Computed values

formula; space group; theory; g(EF) [per eV per atom]
BaCu₂Sb₄; Fddd; r2SCAN+rVV10; 0.29
ZnInP; R-3m; DFT (r2SCAN); 0.19
YAuAl3; I4mm; DFT (r2SCAN); 0.24
La5Ir3Ga2; I213; DFT (r2SCAN); 1.12